First-principles data

With r2SCAN, we obtain for orthorhombic Ca₃MgPt₃ (space group Cmcm) a NN Mg–Pt separation of 2.63 Å, a shortest Pt–Pt bond length of 2.67 Å and a NN Ca–Pt separation of 3.01 Å.
Calculations on tetragonal InPt₉V₂ (space group P4/mmm) with r2SCAN yield a calculated Eg of 0.0 eV.
Calculations on the point defect Sn_As in hexagonal AsBNb₂ (space group P6₃/mmc) (1 in 8) with PBEsol yield an electronic DOS in a window of about ±0.4 eV centered on the Fermi energy of 0.326 states/eV per atom.
With r2SCAN + SOC, we obtain for monoclinic Au₂F₆Pt (space group P2₁/c) (remark: The undoped crystal's own electrons and holes change the coefficient by 10 μV/K or more up to 10¹⁹ per cm³ at 600 K and up to 10²⁰ at 900 K, and the second set's often at heavier doping and lower temperature too. Those values hang on the gap, and on giving electrons and holes the same relaxation time. r2SCAN usually makes a gap too narrow. HSE06 gives these bands a gap of 1.52 eV) an intrinsic Seebeck coefficient at room temperature with DOS scattering of -22 μV K⁻¹, an intrinsic Seebeck coefficient at 600 K with DOS scattering of -36 μV K⁻¹ and an intrinsic Seebeck coefficient at 900 K with DOS scattering of 54 μV K⁻¹.
With r2SCAN, we obtain for monoclinic Mg₂NbO₆Sc (space group C2/m) an enthalpy of formation of -3.1 eV per atom.
Calculations on YScZn6 (space group P4/mmm) with MACE-MPA-0 (machine-learned potential) yield an enthalpy of formation of -0.3 eV per atom.
Calculations on tetragonal AgCa₂Ga₃Ge₄ (space group P4̄m2) with mBEEF (remark: doubtful: it includes the strain energy of another functional's geometry) yield an enthalpy of formation of -0.3 eV per atom.
With r2SCAN+rVV10, we obtain for CdS (space group I4/m) a mh (∥ ab) of 2.7 mₑ and a hole effective mass along [001] of 0.35 mₑ. In the lab, CdS (wurtzite, P63mc) shows a hole mass of 0.7 m_e (in the basal plane, heavy hole) and a hole mass of 0.81 m_e (along c, B valence band).
Calculations on tetragonal LiNaRaSe₄Sn (space group I4̄) with PBEsol yield a static εr of 11.
With r2SCAN, we obtain for Y2Cu3AlGe4 (space group P-4m2) a ρ × λ (worst axis) of 109 ×10⁻¹⁶ Ω m².
With optB88-vdW, we obtain for Rb4CaCdSn2 (space group C2/m) a mean atomic volume of 43 Å3/atom.
Calculations on Np2H2Br3Cl (space group P3m1) with HSE06 yield a calculated smallest direct gap of 2.96 eV.